Calculations on V2AlAs3 in #5 with r²SCAN+rVV10 yield a magnetic moment of 0.00 μB per formula unit. Calculations on MnPd in Cmmm with r2SCAN (remark: not the ground state) yield a net moment per formula unit of 4.46 μB. With r²SCAN+rVV10, we obtain for TiMoO4F2 in #1 a net magnetic moment of 0.00 μB/formula unit. Calculations on NaVMo2O8 in P2 with r²SCAN+U yield a total spin moment of 0.00 μB per formula unit. With r²SCAN+rVV10, we obtain for NaYCl4 in P2/c a net magnetic moment of 0.00 μB per formula unit. Calculations on Ti2Fe3 in #139 with r2SCAN yield a net magnetic moment of 3.72 μB per formula unit. Calculations on Ni4GaSi in #31 with r2SCAN yield a total magnetic moment per formula unit of 0.00 μB. With r²SCAN+rVV10, we obtain for InGeTe3 in #148 a magnetic moment per formula unit of 0.00 μB. Calculations on η-carbide-type Ti4Ni2O with MS2 yield a net magnetic moment of 2.05 μB/formula unit. With HSE06, we obtain for LuAG in #230 a total spin moment per formula unit of 0.00 μB. Calculations on UPd2Pb2 in I4/mmm with r2SCAN yield a magnetic moment of 0.00 μB/formula unit. Calculations on HoNiPb5 in I4/mcm with r2SCAN (remark: 4f moments left out) yield a magnetic moment of 0.00 μB/formula unit. Calculations on rhodium monotelluride in #194 with r2SCAN yield a net moment per formula unit of 0.00 μB. With r2SCAN, we obtain for Ti3Rh4Si in Pmma a total spin moment per formula unit of 0.00 μB. With PBEsol+SOC, we obtain for A-site-ordered perovskite YMn3Al4O12 (remark: not the ground state) a magnetic moment per formula unit of 12.00 μB. With r2SCAN, we obtain for Fe4Ni2Pt in #123 a net moment per formula unit of 13.50 μB. Calculations on SrAcGaTiO6 in #216 with PBE0 yield a net magnetic moment of 0.00 μB/formula unit. Calculations on GaAl2Se3 in P-3c1 with r²SCAN+D4 yield a magnetic moment per formula unit of 0.00 μB. Calculations on ZrPtCoZn in #119 with WC (remark: another spin order may be lower) yield a total spin moment per formula unit of 1.01 μB. With r2SCAN, we obtain for K3TlO3 in P21/c a total spin moment of 0.00 μB/formula unit. Calculations on Mn2FeIr2CoGa2 in P-4m2 with HISS (remark: another spin order may be lower) yield a net moment per formula unit of 12.80 μB. Calculations on lead selenate in #14 with r²SCAN+rVV10 yield a total magnetic moment of 0.00 μB/formula unit. Calculations on La2Tc3O9 in #51 with HSE06 yield a magnetic moment of 0.00 μB/formula unit. With HSEsol, we obtain for palladium phosphide sulfide in #15 a magnetic moment of 0.00 μB per formula unit. With HISS, we obtain for GdCoGe3 in #107 (remark: other calculations of this phase find no net moment) a total spin moment of 6.95 μB per formula unit. Calculations on ReOsB4 in #25 with r2SCAN yield a net moment per formula unit of 0.00 μB. Calculations on MgNiN in #123 with PBEsol+SOC (remark: doubtful) yield a magnetic moment per formula unit of 0.33 μB. Calculations on Hf8Co4Cu3Rh in #139 with PBEsol (remark: another spin order may be lower) yield a total spin moment of 0.84 μB per formula unit. Calculations on TlLaTiO4 in #129 with r²SCAN+rVV10 yield a magnetic moment of 0.00 μB/formula unit. Calculations on LaBC5 in C2 with r2SCAN yield a net moment per formula unit of 0.00 μB. With HSE06, we obtain for CsCoFeO4 in #8 a magnetic moment of 0.00 μB per formula unit. Calculations on MgBeC in P4/nmm with r2SCAN yield a total magnetization per formula unit of 0.00 Bohr magnetons.